## orthorhombic GaAl2N3 (space group Imm2), +1% equibiaxial strain in (001)
r2SCAN results
lowest Γ-point phonon frequency excluding acoustic modes (imaginary reported as negative): 222.8 cm⁻¹
orientation-averaged phonon thermal conductivity at room temperature: 108.4 W/(m K)
average lattice thermal conductivity of the isotopically pure crystal at room temperature: 113.6 W/(m K)

## monoclinic CuZnAuF6 (space group C2/c)
r2SCAN results
modulus of rigidity: 18.7 GPa
tensile modulus: 51.2 GPa
Poisson's ratio ν: 0.37
volumetric mass density: 6.13 g/cm3
B: 55.6 GPa
universal anisotropy factor AU: 2.3

## monoclinic LuFe2O4 (space group Pm)
r2SCAN+U and HSE06 results
remark: signs depend on the cell's orientation
piezoelectric stress constant (e11): -3.37 C/m²
piezoelectric stress constant (e12): 1.23 C/m²
piezoelectric stress constant (e13): -1.41 C/m²
piezoelectric stress constant (e15): -0.21 C/m²
piezoelectric stress constant (e24): 0.03 C/m²
piezoelectric stress constant (e26): 0.62 C/m²

## triclinic C13H13ClN2O (space group P-1)
r2SCAN+rVV10 results
carbon 2p occupation number per atom: 2.7
centroid of the occupied C 2p PDOS (E_VBM = 0): -5.45 eV
hydrogen 1s occupation number per atom: 0.6
centroid of the occupied H 1s PDOS (E_VBM = 0): -6.66 eV
oxygen 2p occupation number per atom: 5.0
centroid of the occupied O 2p PDOS (E_VBM = 0): -4.20 eV

## orthorhombic TiSiO4 (space group Cmmm)
PBEsol results
remark: without LO-TO splitting
ω_max(Γ): 849 cm⁻¹

## monoclinic C14H15NO4 (space group C2/c)
HSE06 results
calculated energy gap: 4.36 eV

## tetragonal La2Ag3InGa4(001) slab (space group P-4m2), terminated by Ag over 2 Ga
r2SCAN results
WF: 4.25 eV

## monoclinic Ba2Cu2HfSe5 (space group C2/m)
r2SCAN with spin–orbit coupling results
remark: The undoped crystal's own electrons and holes change the coefficient by 10 μV/K or more up to 10¹⁸ per cm³ at 300 K, up to 10¹⁹ at 600 K and up to 10²⁰ at 900 K, and the second set's often at heavier doping and lower temperature too. Those values, of which some even have their sign reversed, hang on the gap, and on giving electrons and holes the same relaxation time. r2SCAN usually makes a gap too narrow. HSE06 gives these bands a gap of 0.67 eV
Seebeck coefficient at zero doping and 300 K with 1/τ(E) ∝ DOS(E): -66 μV/K
Seebeck coefficient at zero doping and 600 K with 1/τ(E) ∝ DOS(E): -80 μV/K
Seebeck coefficient at zero doping and 900 K with 1/τ(E) ∝ DOS(E): -92 μV/K

## Zr0.48Al0.32Hf0.2O1.84 glass
r2SCAN with HSE06's shift results
remark: a learned potential made the glass
calculated optical band gap Eg from the Tauc plot: 5.354 eV
refractive index at 633 nm: 2.045

## Ba2Ag5Al4Ge (space group Amm2)
r2SCAN results
real dielectric function ε1(633 nm): -0.47
imaginary part of the dielectric constant at a wavelength of 633 nm: 23

## Ba2AlSbSe5 (space group Cmc21), Se vacancy, site 4a at 0 0.29 0.01
r2SCAN+rVV10 with HSE06 band edges results
remark: further charges may be stable
(0/2+) thermodynamic transition level above the valence band edge: 1.01 eV
(0/2+) thermodynamic transition level below the conduction band edge: 0.91 eV

## orthorhombic Sr3AlSb3 (space group Cmce), substitutional silicon on the aluminum site
r2SCAN+rVV10 with HSE06 band edges results
E_ZPL (hole capture, initial charge 0): 0.83 eV
Franck-Condon shift dFC for capture of a hole by a center of charge 0: 0.18 eV
average vibrational quantum for hole capture by a center of charge 0: 17 meV
lower bound on the electron–phonon coupling strength (Huang–Rhys S) for hole capture at defect charge 0: 10.4
classical barrier ΔEb for non-radiative hole capture in the 0 charge state: 0.58 eV
PL band maximum ħω_max for radiative capture of a VBM hole in charge state 0: 0.65 eV

## orthorhombic Sc3Te4 (space group Cmmm)
r2SCAN+rVV10 results
stiffness coefficient c44: 28.5 GPa
stiffness coefficient c55: 47.4 GPa
stiffness coefficient c66: 28.2 GPa

## Au2GaAl (space group R3m)
r2SCAN results
absorption cross section per unit volume of a small sphere in water from 400 to 700 nm: 11 μm²/μm³
absorption cross section per unit volume of a small sphere in water from 700 to 1350 nm: 2.2 μm²/μm³

## Li2BaSnSe4 (space group I-42m)
r2SCAN+rVV10 results
centroid of the occupied Se 4p PDOS (E_VBM = 0): -1.67 eV

## orthorhombic CaLa3Te4 (space group Cmmm)
PBEsol results
density of states within about 0.4 eV of the Fermi energy: 0.605 states/eV per atom

## monoclinic BaZnV2O7 (space group P2_1/c), temperature: 300 K
r2SCAN results
ω at 50% κph accumulation (100 nm grains): 59 cm⁻¹
ω at 90% κph accumulation (100 nm grains): 679 cm⁻¹

## tetragonal Mg7Zn5O12 (space group P4/mmm)
HSE06 results
HSE06 conduction-band effective mass in the light-mass direction: 0.29 m_0
largest principal electron effective mass (HSE06): 0.31 m_0
smallest HSE06 direct gap between the first and second conduction bands near the band edge: 1.64 eV
assured electron DOS mass mde calculated with the HSE06 hybrid functional: 0.29 m_0
minimum direct CB1–CB2 splitting near the CBM (HSE06, up to 5 eV): 1.64 eV

## Hf3PN6 (space group Cmc21), electrons
r2SCAN with spin–orbit coupling results
remark: The undoped crystal's own electrons and holes change the coefficient by 10 μV/K or more up to 10²¹ per cm³ at 300 K, up to 10²¹ at 600 K and up to 10²¹ at 900 K, and the second set's often at heavier doping and lower temperature too. Those values, of which some even have their sign reversed, hang on the overlap, and on giving electrons and holes the same relaxation time. r2SCAN can close a real gap. HSE06 gives these bands no gap
S at carrier concentration 1e+18 cm⁻³ and T = 900 K: -3 μV/K
S at carrier concentration 1e+19 cm⁻³ and T = 900 K: -3 μV/K
S at carrier concentration 1e+20 cm⁻³ and T = 900 K: -3 μV/K
S at carrier concentration 1e+21 cm⁻³ and T = 900 K: 2 μV/K

## KPt2Te3 (space group R-3m)
r2SCAN with spin–orbit coupling results
magnitude of the valence-band spin splitting: 0.00 meV
linear-in-k valence-band spin-splitting parameter: 0.00 eV Å
conduction-band spin splitting Δc: 0.00 meV
spin-splitting strength α in the conduction band: 0.00 eV Å

## β-AgVO3 (space group Cm)
r2SCAN results
remark: signs depend on the cell's orientation
ionic contribution to the Pockels coefficient r31: -1.50 pm/V
ionic contribution to the Pockels coefficient r62: 0.62 pm/V
ionic contribution to the Pockels coefficient r51: 0.76 pm/V
ionic contribution to the Pockels coefficient r42: -1.14 pm/V
ionic contribution to the Pockels coefficient r33: 0.23 pm/V
ionic contribution to the Pockels coefficient r21: -0.22 pm/V

## rhombohedral Zn2In3GaO8 (space group R-3m)
HSE06 results
calculated minimum direct energy gap: 3.15 eV
volumetric mass density: 6.59 g/cm3
decomposition energy (negative if stable): 47 meV per atom

## tetragonal BaCe2MnS5 (space group I4/mcm)
r2SCAN results
enthalpy of formation: -2.17 eV atom⁻¹

## monoclinic La2O(CN2)2 (space group C2/c), temperature: 600 K
r2SCAN results
third-order force as a percentage of the second-order force for classical thermal displacements: 22
percent 4-phonon contribution to τ⁻¹ of heat-carrying phonons: 14
percentage contribution of tunneling to thermal conductivity: 24